Ca2Au3Ga (Cm) | r2SCAN | CIELAB lightness L*: 77 | colour parameter a*: 3 | b* coordinate in CIELAB colour space: -5 | chroma (C*$_{ab}$): 6
C$_2$GeSbTi$_4$ (P-6m2) | r2SCAN | CIELAB lightness L*: 75 | colour parameter a*: -4 | b* coordinate in CIELAB colour space: 7 | chroma (C*$_{ab}$): 8
Ca$_5$Si$_3$ (I4/mcm) | r2SCAN | CIELAB lightness L*: 75 | colour parameter a*: -6 | b* coordinate in CIELAB colour space: -2 | chroma (C*$_{ab}$): 7
AlAu$_3$Pd$_3$ (Cmmm) | r2SCAN | CIELAB lightness L*: 80 | colour parameter a*: 1 | b* coordinate in CIELAB colour space: 5 | chroma (C*$_{ab}$): 5
Bi2HgNpO8 (Cmmm) | r2SCAN | CIELAB lightness L*: 53 | colour parameter a*: -4 | b* coordinate in CIELAB colour space: -7 | chroma (C*$_{ab}$): 8
AuNi$_2$Ti (Pmmn) | r2SCAN | CIELAB lightness L*: 80 | colour parameter a*: 3 | b* coordinate in CIELAB colour space: -5 | chroma (C*$_{ab}$): 6
Ca$_2$Pt$_9$Y (R-3m) | r2SCAN | CIELAB lightness L*: 83 | colour parameter a*: -1 | b* coordinate in CIELAB colour space: 5 | chroma (C*$_{ab}$): 5
BCaCoN (P4/nmm) | r2SCAN | CIELAB lightness L*: 68 | colour parameter a*: -1 | b* coordinate in CIELAB colour space: 2 | chroma (C*$_{ab}$): 3
Hf$_3$Ni$_7$Si$_4$ (C2/m) | r2SCAN | CIELAB lightness L*: 77 | colour parameter a*: 0.00 | b* coordinate in CIELAB colour space: 5 | chroma (C*$_{ab}$): 5
Ge$_4$Ru$_4$Sr$_3$ (I-43m) | r2SCAN | CIELAB lightness L*: 70 | colour parameter a*: 6 | b* coordinate in CIELAB colour space: 3 | chroma (C*$_{ab}$): 7
SrRu4As12 (Im-3) | r2SCAN | CIELAB lightness L*: 74 | colour parameter a*: -4 | b* coordinate in CIELAB colour space: -2 | chroma (C*$_{ab}$): 5
Cu$_3$La$_2$Si (Fmmm) | r2SCAN | CIELAB lightness L*: 79 | colour parameter a*: 4 | b* coordinate in CIELAB colour space: 14 | chroma (C*$_{ab}$): 14
Cu$_4$Ge$_3$PdSr$_2$ (P-4m2) | r2SCAN | CIELAB lightness L*: 77 | colour parameter a*: 2 | b* coordinate in CIELAB colour space: 3 | chroma (C*$_{ab}$): 4